Computed values

* Sc3Y [P-6m2, #187]: DFT-r2SCAN unscreened Drude plasma frequency ħω_p 2.72 eV, minimum Drude plasma frequency over polarization directions 2.67 eV, total solar absorptance of an opaque surface 45 %, daylight transmittance of a 10 nm film 24 %, width of the hyperbolic frequency range 0.00 eV
* SnNiF4 [P-1, #2]: r2SCAN+U mean atoms-in-molecules (AIM) charge on Ni 1.50 e, mean atoms-in-molecules (AIM) charge on Sn 1.62 e, mean atoms-in-molecules (AIM) charge on F -0.78 e
* Rb2Na4P6O18·6H2O [P-1, #2]: DFT-r2SCAN number of electrons in occupied 4p states per Rb atom 6.0, centroid of the occupied Rb 4p PDOS (E_VBM = 0) -7.93 eV, number of electrons in occupied 1s states per H atom 0.4, centroid of the occupied H 1s PDOS (E_VBM = 0) -6.04 eV, number of electrons in occupied 3p states per P atom 1.2, centroid of the occupied P 3p PDOS (E_VBM = 0) -5.22 eV
* PdIr4Y5 [P4/mmm, #123]: DFT-r2SCAN (remark: metallic, and in good metals electrons carry most of the heat) Pugh ratio (K/G) 3.39, longitudinal elastic wave velocity (v_l) 4.07 km s⁻¹, transverse speed of sound 1.87 km s⁻¹, Debye-averaged speed of sound 2.11 km s⁻¹, Debye temperature 230 K, minimum lattice thermal conductivity κ_min 0.59 W/(m K)
* Pd3Rb2Se4 [Fmmm, #69]: DFT-r2SCAN hole conductivity effective mass (directional harmonic mean) 1.605 m_e
* InScO3 [P63cm, #185], temperature: 300, mass of: In, mass: 69.7: Boltzmann equation in r2SCAN, with In's mass set to 69.7 wave-like tunneling fraction of the lattice thermal conductivity at 300 K from the Boltzmann transport equation in r2SCAN with the mass of one element altered 30.31 %, four-phonon contribution to the total scattering rate of heat-carrying phonons at 300 K with one element's mass modified (BTE, r2SCAN) 11.3 %, phonon MFP at 50% κ_L accumulation at 300 K from the r2SCAN BTE with the atomic mass of one element modified 16.9 nm, a-axis lattice thermal conductivity κ_lat at 300 K with mass substitution on one element (r2SCAN, phonon BTE) 2.18 W/(m K), r2SCAN lattice thermal conductivity κ_lat in the b direction at 300 K from the Boltzmann transport equation with one element's mass altered 2.18 W/(m K), lattice thermal conductivity along the c axis at 300 K (BTE, r2SCAN, one element's mass modified) 3.71 W/(m K)
* SrB2S4 [P21/c, #14], Li_Sr defect: r2SCAN with HSE06 band edges (remark: further charges may be stable) transition level ε(0/-1) measured from the VBM 0.53 eV, transition level ε(0/-1) measured down from the CBM 3.30 eV
* BiLaS3 [P21/m, #11]: r2SCAN+rVV10 bulk elastic modulus 65 GPa
* GeSi13 [R3m]: PET-OMat-S (machine-learned potential) frequency of the lowest Γ-point optical mode (negative values denote imaginary frequencies) 58.28 cm⁻¹, orientation-averaged phonon thermal conductivity at 300 K 66.88 W/(m K), lattice thermal conductivity κ_⊥ (normal to c) at 300 K 78.74 W/(m K), phonon thermal conductivity along the c-axis at 300 K 43.18 W/(m K), direction-averaged lattice contribution to the thermal conductivity at 300 K with every element isotopically pure 72.74 W/(m K)
* AuMgBiTe3 [P21/m, #11]: r2SCAN+rVV10 resistivity × MFP, worst axis 203 ×10⁻¹⁶ Ω m²
* MnMgI4 [C2/m, #12]: r2SCAN+U+rVV10 distance between the nearest magnesium and iodine atoms 2.92 Å, distance between the nearest manganese and iodine atoms 2.92 Å
* Ni2Pt6Ga [C2/m]: DFT-r2SCAN Ni 3d partial density of states at the Fermi level per eV per Ni atom 0.87, Pt 5d partial density of states at the Fermi level per eV per Pt atom 0.52, Ga 4s partial density of states at the Fermi level per eV per Ga atom 0.073, Ga 4p partial density of states at the Fermi level per eV per Ga atom 0.13
* Y2Ag2Ga3 [Cmcm]: DFT-r2SCAN zz component of the Ag electric-field-gradient tensor in its principal axis system -5.98 ×10²¹ V/m², asymmetry parameter of the electric field gradient at Ag 0.46
* CuCaSb [P63/mmc, #194], Nd_Ca defect: r2SCAN with HSE06 band edges unpaired electron count excluding 4f shells at charge +1 0.00, unpaired electron count excluding 4f shells at charge 0 1
* Ga6PdCa [P4/mmm, #123], on the lattice of CaPdAl6: DFT-r2SCAN frequency of the lowest Γ-point optical mode (negative values denote imaginary frequencies) 60.50 cm⁻¹
* K3Fr2H5 [C2/m, #12]: r2SCAN+rVV10 E_above_hull 16 meV per atom, calculated density 3.54 g/cm^3, E_form (SOC) -0.262 eV per atom
* SrPd2Al9 [I41/amd]: DFT-r2SCAN elastic constant C11 139 GPa, elastic constant C12 78.9 GPa, elastic constant C13 72.5 GPa, elastic constant C33 113 GPa, elastic constant C44 30.1 GPa, elastic constant C66 67.4 GPa
* AuCu2Rh [P4/mmm, #123]: DFT-r2SCAN zz component of the Rh electric-field-gradient tensor in its principal axis system -3.73 ×10²¹ V/m², asymmetry parameter of the electric field gradient at Rh 0.00, zz component of the Cu electric-field-gradient tensor in its principal axis system -0.19 ×10²¹ V/m², asymmetry parameter of the electric field gradient at Cu 0.00, magnitude of the Cu quadrupole coupling constant 1.00 MHz, frequency of the uppermost Cu NQR line 0.502 MHz
* Ga3Rh2Ba [Cmcm, #63]: DFT-r2SCAN resistivity × MFP, worst axis 22.0 ×10⁻¹⁶ Ω m²
* Ta2B [I4/mcm, #140]: DFT (LDA) calculated E_gap 0.00 eV; vs experiment: band gap 0 eV (C16 (Al2Cu type), a metal, no gap)
* Sc2InN [Cmcm]: DFT-r2SCAN resistivity × MFP, worst axis 38.5 ×10⁻¹⁶ Ω m², spin polarisation of the current 14 %
* Sr2CaPd4In3 [P-4m2], neutral In vacancy (5-fold site), 30-atom cell: DFT-r2SCAN near-Fermi-level density of states (DOS, window half-width ≈ 0.4 eV) 0.491 states/eV per atom
* Ca3HgBr8 [R-3m]: r2SCAN+rVV10 calculated minimum direct band gap with spin-orbit coupling 2.09 eV
* NiAg4F7 [P-1, #2]: r2SCAN+U G-modulus 16.0 GPa, Young's modulus E 44.1 GPa, Poisson ratio (ν) 0.37, calculated density 6.43 g/cm^3, hydrostatic bulk modulus 43.7 GPa, universal elastic anisotropy (A_U) 5.1
* ordered Ta0.5Nb0.5Bi [Pmm2, #25], -2% biaxial strain in the (010) plane: rev-vdW-DF2 strain-induced change in total energy 6.345 meV per atom, average in-plane stress (σ_xx + σ_yy)/2 (tensile > 0) -2.292 GPa
* PaY3K3S8 [R-3m, #166]: r2SCAN+rVV10 electron effective mass m* 0.90 m_e
* Cd2GeSiAs4 (001) [I-4, #82], a half-occupied layer of CdGe termination above 2 As, from the bulk band edges: r2SCAN+rVV10 VBM depth below vacuum 4.86 eV
* CrSnAsO6 [P42nm]: r2SCAN+U number of electrons in occupied 3d states per Cr atom 4.0, centroid of the occupied Cr 3d PDOS (E_VBM = 0) -2.20 eV, number of electrons in occupied 5s states per Sn atom 0.6, centroid of the occupied Sn 5s PDOS (E_VBM = 0) -7.48 eV, number of electrons in occupied 5p states per Sn atom 0.9, centroid of the occupied Sn 5p PDOS (E_VBM = 0) -5.12 eV
* CoYbFrSe3 [Cmcm, #63]: r2SCAN+rVV10 calculated density 6.51 g/cm^3, E_form (SOC) -1.336 eV per atom
* SnRhCa [P-62m, #189]: DFT-r2SCAN zz component of the Ca electric-field-gradient tensor in its principal axis system -1.13 ×10²¹ V/m², asymmetry parameter of the electric field gradient at Ca 0.51, magnitude of the Ca quadrupole coupling constant 1.12 MHz, frequency of the uppermost Ca NQR line 0.233 MHz, zz component of the Sn electric-field-gradient tensor in its principal axis system -8.23 ×10²¹ V/m², asymmetry parameter of the electric field gradient at Sn 0.02
* magnesite (MgCO3) [R-3c], interstitial Li: DFT-HSE06 (remark: further charges may be stable) transition level ε(+1/0) measured from the VBM 5.15 eV, transition level ε(+1/0) measured down from the CBM 2.02 eV
* Ca2Cd2As2Te [R-3m], interstitial H: the study of a defect (r2SCAN, against HSE06's band edges) defect formation energy E_f (E_F at midgap, most favorable chemical potentials) 1.72 eV